Q: What does r²SCAN give for cubic Al (space group Pm-3n, #223)?
A: The cell volume (8 atoms) is 130.6 Å³.

Q: What does PBEsol give for hexagonal TiO2 (space group P6222, #180)?
A: The cell volume (Z = 3) is 178.2 Å³ and the volume per atom is 19.80 Å³.

Q: What does r²SCAN+rVV10 give for cubic MoSBr (space group F-43m, #216)?
A: The cell volume (48 atoms) is 986.4 Å³.

Task: estimate the r²SCANh result for BeSe (space group C2/m).
Answer: cell volume (Z = 8) 311.5 Å³ and volume per atom 19.47 Å³

Task: estimate the r²SCAN result for ScCo12B6 (space group R-3m).
Answer: cell volume (hexagonal axes) 546.6 Å³, number of formula units Z 3 and volume per atom 9.590 Å³

Task: estimate the r²SCAN result for orthorhombic AgAsSe (space group Pna21, #33).
Answer: cell volume 320.0 Å³ and number of atoms in the cell 12

Task: estimate the r²SCAN result for orthorhombic PbSi5 (space group Fmm2, #42).
Answer: cell volume 1158 Å³ and number of atoms in the cell 48

Q: What does r²SCAN give for D0a Ni3Nb?
A: The cell volume is 96.24 Å³ and the number of atoms in the cell is 8.

Q: What does r²SCAN give for PbBrI (space group P-62m)?
A: The cell volume (9 atoms) is 294.6 Å³ and the volume per atom is 32.74 Å³.

Q: What does OFR2 give for HfSi3C4 (space group R3m)?
A: The cell volume (hexagonal axes) is 281.1 Å³ and the number of formula units Z is 3.

Task: estimate the PBE0 result for ZnCdSn2P3Sb (space group P1).
Answer: cell volume 208.5 Å³, number of formula units Z 1 and volume per atom 26.06 Å³

Q: What does r²SCAN+rVV10 give for monoclinic ThTl2Br4Cl2 (space group C2/m, #12)?
A: The cell volume (18 atoms) is 602.6 Å³.

Q: What does r²SCAN+rVV10 give for Li5AgHg3Sb4 (space group P-43m)?
A: The cell volume is 283.8 Å³ and the number of formula units Z is 1.

Q: What does TM give for trigonal Pt2HfSc2 (space group P-3m1, #164)?
A: The cell volume is 100.9 Å³ and the number of formula units Z is 1.

Q: What does MACE-MPA-0 (machine-learned potential) give for Cu4CoSi2S7 (space group C2) (remark: not the ground state)?
A: The cell volume (28 atoms) is 497.0 Å³ and the volume per atom is 17.75 Å³.

Task: estimate the r²SCAN result for monoclinic Mn8Ti3Sc (space group Cm, #8).
Answer: cell volume 354.2 Å³, number of atoms in the cell 24 and volume per atom 14.76 Å³